At the DFT-r2SCAN level, intermetallic YSc5Al4 [P4/mmm, #123] shows a net moment of 0.73 μB per formula unit.
According to DFT-PBEsol, intermetallic Pt2PdGa [I4/mmm, #139] has a net moment of 0.00 μB per formula unit.
According to DFT-HSE06, copper aluminum arsenide (CuAlAs4) [Pc, #7] has a net moment of 0.00 μB per formula unit.
According to r2SCAN+rVV10, silver nitrate phase II has a net moment of 0.00 μB per formula unit.
At the DFT-r2SCAN level, LiCu3V2F12 [Cmmm] (remark: another spin order may be lower) shows a net moment of 2.00 μB per formula unit.
According to DFT-r2SCAN, vanadium chromium boride (VCrB2) [Amm2, #38] has a net moment of 0.00 μB per formula unit.
At the vdW-DF2 level, intermetallic Mn3Pb [P63/mmc, #194] (remark: another spin order may be lower) shows a net moment of 4.51 μB per formula unit.
At the DFT (LDA) level, HfVO4 [P4/mmm] (remark: another spin order may be lower) shows a net moment of 1.00 μB per formula unit.
At the DFT-PBE level, MnGaSe2I [P2/m, #10] shows a net moment of 0.00 μB per formula unit.
At the DFT-r2SCAN level, zinc hafnium fluoride (ZnHfF6) [R-3, #148] shows a net moment of 0.00 μB per formula unit.
According to r2SCAN+rVV10, CrSiTe3 [R-3] has a net moment of 3.0 μB per formula unit.
At the DFT-r2SCAN level, calcium cobalt oxide (Ca2Co3O8) [R-3m, #166] (remark: the magnetic order is undecided) shows a net moment of 3.00 μB per formula unit.
At the r2SCAN+rVV10 level, InGa4As4P [R3m, #160] shows a net moment of 0.00 μB per formula unit.
According to DFT-r2SCAN, strontium iron osmium oxide (Sr2FeOsO6) [P-1, #2] has a net moment of 0.00 μB per formula unit.
At the TPSS level, intermetallic CoPd [P-6m2, #187] shows a net moment of 2.19 μB per formula unit.
According to DFT-PBEsol, PrFe2C2 [I4/mmm] (remark: another spin order may be lower) has a net moment of 1.54 μB per formula unit.
According to r2SCAN+rVV10, gallium arsenide (GaAs) has a net moment of 0.00 μB per formula unit.
At the TPSS level, rubidium osmium oxide (Rb4OsO4) [C2/m, #12] (remark: other calculations of this phase find no net moment) shows a net moment of 2.00 μB per formula unit.
According to DFT-r2SCAN, rubidium magnesium manganese oxide (RbMg4Mn6O15) [Im-3m, #229] has a net moment of 21.00 μB per formula unit.
At the DFT-r2SCAN level, Cs2NaPbBr2Cl4 [I4/mmm] shows a net moment of 0.00 μB per formula unit.
At the DFT-r2SCAN level, manganese indium aluminum oxide (MnIn2AlO6) [R3, #146] (remark: another spin order may be lower) shows a net moment of 4.0 μB per formula unit.
At the DFT-r2SCAN level, intermetallic FeCo2Mn [P4/mmm, #123] shows a net moment of 9.61 μB per formula unit.
At the DFT-HSE06 level, barium scandium oxide (Ba3Sc4O9) [R-3, #148] shows a net moment of 0.00 μB per formula unit.
At the DFT-r2SCAN level, intermetallic Sc5Co2Bi [I4/mcm, #140] shows a net moment of 0.00 μB per formula unit.